First-principles data

When K2Ca2USe6 (C2/m) is calculated with r2SCAN+rVV10, the hole mass m_h at 16 degrees from [101] is 2.1 m_e, the m_h* (∥ b) is 2.1 m_e and the hole mass m_h at 10 degrees from [10−1] is 5.8 m_e.
We ran r2SCAN+rVV10 on P-3m1 Ag2F(10-10) on R3m InGaZnO4(11-20) and found that its minimum distance across the interface d_min is 1.90 Å and its interfacial dipole energy is 0.37 eV.